{"compound": "O6Si2W", "space_group": "C2/c", "method": "r²SCAN+U", "pressure derivative of the highest mode frequency [cm-1/GPa]": 5.6, "mode Grüneisen parameter of the highest-frequency phonon": 0.55, "γ_min for phonon modes with ω ≥ 50 cm-1": -5.5, "elastic bulk modulus [GPa]": 111}
{"compound": "RbKMn2Cl6", "space_group": "Cmmm", "method": "PBEsol", "remark": "doubtful", "directional harmonic mean hole mass ⟨1/m_h*⟩⁻¹ [m0]": 0.587}
{"compound": "CrGd2NiSi4", "space_group": "Pmmn", "system": "(010)-oriented surface", "method": "r2SCAN", "work function Φ [eV]": 4.02}
{"compound": "chromium hexafluoride", "space_group": "R-3", "system": "at 1 GPa", "method": "r²SCAN+rVV10", "remark": "doubtful", "volume per atom [Å3/atom]": 11.5}
{"compound": "AlCsFeH6", "space_group": "P312", "system": "(10-11)-oriented surface, ISPIN = 1", "method": "r²SCAN+rVV10", "remark": "may be polar", "surface formation energy [J m⁻²]": 0.48}
{"compound": "C4CdHgN4S4", "space_group": "P1", "system": "neutral interstitial carbon (C_i), relative to the pure elements, supercell of 28 atoms", "method": "r2SCAN", "ΔE_f [eV]": 2.48}
{"compound": "NbTaZn", "space_group": "Cmmm", "method": "r2SCAN", "modulus of the zinc nuclear quadrupole coupling e²Qq/h [MHz]": 4.89, "maximum zinc nuclear quadrupole resonance (NQR) frequency [MHz]": 1.36}
{"compound": "FHPu", "space_group": "P4/nmm", "method": "r2SCAN", "volume per atom [Å3/atom]": 14.6}
{"compound": "NpI3Br", "space_group": "Cmcm", "method": "r²SCAN+rVV10 shifted to the HSE06 gap", "long-wavelength index of refraction": 2.17, "high-frequency dielectric constant": 4.72, "optical constant n at 589 nm": 2.51, "zero-frequency electronic birefringence Δn(0)": 0.233, "birefringence at 589 nm": 0.539, "direct absorption onset at α = 1 μm⁻¹ [eV]": 2.07}
{"compound": "InLaNi2", "space_group": "Pmma", "system": "lead-for-indium substitution (Pb_In), substituted fraction x = 1/8", "method": "r2SCAN", "unit cell dimension a [Å]": 5.283, "lattice constant b [Å]": 4.103, "lattice parameter c [Å]": 7.190, "mean dopant–neighbour distance over the 4 closest atoms [Å]": 2.725, "per-atom volume change ΔV/V_0 [%]": 0.624}
{"compound": "polar orthorhombic hafnium oxide", "space_group": "Pca2_1", "system": "diffusion of interstitial fluorine, 1- charge state", "method": "r2SCAN", "[1 0 0] migration barrier [eV]": 0.84, "diffusion barrier in the (0 1 0) plane (upper limit) [eV]": 1.33, "upper limit on E_mig for 3D diffusion [eV]": 2.57}
{"compound": "CuFO3Ta", "space_group": "P-1", "method": "HSE06", "calculated band gap [eV]": 4.21}
{"compound": "ordered InAs0.8P0.2", "space_group": "I-4", "method": "r²SCAN+rVV10", "D_calc [g cm⁻³]": 5.45, "decomposition energy (negative if stable) [meV/atom]": 1, "cohesive energy of the solid [eV atom⁻¹]": 3.26}
{"compound": "CdZn4Te4S", "space_group": "Imm2", "system": "N on S's site, in the growth that favours it most", "method": "r²SCAN+rVV10 with HSE06 band edges", "formation energy E_f of the defect with charge 0 for a Fermi level at the top of the valence band [eV]": 2.34, "formation energy E_f of the defect with charge -1 for a Fermi level at the top of the valence band [eV]": 2.39}
{"compound": "BLi3O8P2", "space_group": "P-1", "method": "r2SCAN", "C44 [GPa]": 46.2, "C55 [GPa]": 39.0, "C66 [GPa]": 46.9, "C14 [GPa]": -1.6, "C15 [GPa]": -0.1, "C16 [GPa]": 1.3}
{"compound": "Ni5Pt7", "space_group": "Pmmm", "method": "r2SCAN", "shortest Ni–Ni distance [Å]": 2.38, "first-neighbor distance r(Ni–Pt) [Å]": 2.59, "shortest Pt–Pt distance [Å]": 2.63}
{"compound": "YCuIn2", "space_group": "Cmcm", "method": "r²SCAN+rVV10", "bulk modulus [GPa]": 82}
{"compound": "GaGeLaPt2", "space_group": "P4/nmm", "method": "r2SCAN", "absorption cross section per unit volume of a small sphere in water from 400 to 700 nm [μm²/μm³]": 23, "absorption cross section per unit volume of a small sphere in water from 700 to 1350 nm [μm²/μm³]": 7.2}
{"compound": "Co2NiTe4", "space_group": "C2/m", "method": "r2SCAN", "modulus of rigidity (G) [GPa]": 42.3, "Young modulus [GPa]": 106, "Poisson's ratio": 0.25, "D_calc [g cm⁻³]": 8.09, "bulk modulus (K) [GPa]": 70.3, "universal anisotropy": 0.27}
{"compound": "MgMnSb", "space_group": "Pnma", "method": "r2SCAN", "average Bader charge of Mg [e]": 1.55, "average Bader charge of Mn [e]": 0.20, "average Bader charge of Sb [e]": -1.76}
{"compound": "CdEuSn", "space_group": "P6_3mc", "system": "(0001)-oriented surface, outermost layer Cd, subsurface Sn and, on the other side, outermost layer Eu, subsurface Sn", "method": "r2SCAN", "average surface energy [J m⁻²]": 0.75, "average of the principal surface stresses (mean of both faces, tension positive) [N/m]": 0.3}
{"compound": "Hf2CoCuSn2", "space_group": "Pmn21", "method": "r2SCAN", "volume per atom [Å3/atom]": 17.9}
{"compound": "Cs2F7Mo", "space_group": "C2/c", "method": "r²SCAN+U", "first-neighbor distance r(Mo–F) [Å]": 1.91, "first-neighbor distance r(Cs–F) [Å]": 2.88}
{"compound": "F-43m GaAs(110) on I-42d AgInS2(110)", "method": "r²SCAN+rVV10", "remark": "not checked against measurements", "valence band offset ΔE_v (positive if lower in AgInS2) [eV]": 0.64, "conduction band offset ΔE_c (positive if lower in AgInS2) [eV]": 0.78}
{"compound": "MgSe2Sn", "space_group": "R-3m", "method": "PBEsol", "remark": "without LO-TO splitting", "highest-frequency Γ mode without LO–TO splitting [cm^-1]": 226}
{"compound": "Ra3CdGe2O8", "space_group": "P-3m1", "method": "r2SCAN", "calculated lowest direct bandgap [eV]": 3.58, "calculated fundamental gap including spin–orbit effects [eV]": 3.45}
{"compound": "sodium orthotitanate", "space_group": "P-1", "system": "valence-band holes", "method": "r²SCAN + SOC", "remark": "The holes are so heavy that they may hop rather than move in bands, which the calculation assumes", "absolute Seebeck coefficient S(T = 900 K) at doping level N = 1e+18 cm⁻³ [uV/K]": 922, "absolute Seebeck coefficient S(T = 900 K) at doping level N = 1e+19 cm⁻³ [uV/K]": 724, "absolute Seebeck coefficient S(T = 900 K) at doping level N = 1e+20 cm⁻³ [uV/K]": 526, "absolute Seebeck coefficient S(T = 900 K) at doping level N = 1e+21 cm⁻³ [uV/K]": 328}
{"compound": "C3HfTa2", "space_group": "Immm", "method": "PBEsol + SOC", "superconducting gap Δ [meV]": 0.59, "relative spread of the superconducting gap [%]": 24, "London penetration depth λ_L [nm]": 37, "SC coherence length (ξ) [nm]": 180, "renormalized Sommerfeld coefficient γ_0(1 + λ_ep) [mJ/(K² mol of formula units)]": 6.4, "electronic density of states N(E_F) for both spin directions [per eV per atom]": 0.28}
{"compound": "RuTa8", "space_group": "I4/mmm", "system": "(100)-oriented surface, slab thickness = 9.7 Å", "method": "HISS", "work function Φ [eV]": 3.91}
{"compound": "strontium selenate", "space_group": "I4_1/a", "method": "r2SCAN", "main component V_zz of the EFG tensor at Sr [×10²¹ V/m²]": -0.91, "Sr quadrupolar asymmetry parameter η_Q": 0.00, "modulus of the strontium nuclear quadrupole coupling e²Qq/h [MHz]": 6.70, "maximum strontium nuclear quadrupole resonance (NQR) frequency [MHz]": 1.12, "main component V_zz of the EFG tensor at Se [×10²¹ V/m²]": 1.09, "Se quadrupolar asymmetry parameter η_Q": 0.00}
{"compound": "lanthanum(III) tungstate", "space_group": "C2/c", "system": "valence-band holes", "method": "r²SCAN + SOC", "remark": "The holes are so heavy that they may hop rather than move in bands, which the calculation assumes", "absolute Seebeck coefficient S(T = 600 K) at doping level N = 1e+18 cm⁻³ [uV/K]": 794, "absolute Seebeck coefficient S(T = 600 K) at doping level N = 1e+19 cm⁻³ [uV/K]": 595, "absolute Seebeck coefficient S(T = 600 K) at doping level N = 1e+20 cm⁻³ [uV/K]": 397, "absolute Seebeck coefficient S(T = 600 K) at doping level N = 1e+21 cm⁻³ [uV/K]": 202}
{"compound": "Y2NiCu", "space_group": "Amm2", "method": "LDA", "D(E) averaged from about 0.2 eV below to about 0.2 eV above E_F [states/eV per atom]": 0.674, "average Fermi velocity [10⁵ m/s]": 3.989}